crystal & symmetry & case & theory & median mean free path (MFP) of heat-conducting phonons [nm] & median heat-carrier speed [km s⁻¹] & median phonon scattering time for heat-carrying modes [ps] \\
\hline
sodium lithium aluminum telluride (NaLiAl$_2$Te$_4$) & I-4, No. 82 & 300 K & r²SCAN+rVV10 & 18 & 1.5 & 12 \\
RhSiTe$_3$ & R-3, No. 148 & 600 K & r²SCAN+rVV10 & 71 & 2.4 & 27 \\